| compound | symmetry | theory | EFG tensor eigenvalue V_zz for Zr [×10²¹ V/m²] | Zr quadrupolar asymmetry parameter η_Q | modulus of the zirconium nuclear quadrupole coupling e²Qq/h [MHz] | position of the highest-frequency peak in the zirconium NQR spectrum [MHz] | EFG tensor eigenvalue V_zz for Co [×10²¹ V/m²] | Co quadrupolar asymmetry parameter η_Q |
|---|---|---|---|---|---|---|---|---|
| Zr2Co3Si | P63/mmc | r2SCAN meta-GGA | 4.54 | 0.00 | 19.3 | 5.80 | 1.68 | 0.41 |